Computed values

Calculations on Au2InAlTe4 in I222 (temperature: 300) with Boltzmann equation in PET-MAD, on a structure that the potential relaxed and DFT didn't yield an off-diagonal share of the lattice thermal conductivity at 300 K in an MLIP-based BTE calculation of 4.37 %, a relative contribution of four-phonon processes to the scattering of heat-carrying modes at 300 K, from the Boltzmann transport equation with a machine-learned potential of 17.0 %, a phonon mean free path at 50% cumulative lattice thermal conductivity at 300 K (BTE, machine-learning potential) of 23.1 nm, a phonon thermal conductivity along a at 300 K from the BTE with MLIP force constants of 1.42 W/m-K, a bb component of the lattice thermal conductivity tensor at 300 K (BTE with MLIP force constants) of 0.33 W/m-K and a lattice thermal conductivity along [001] at 300 K obtained by solving the BTE with MLIP force constants of 1.36 W/m-K.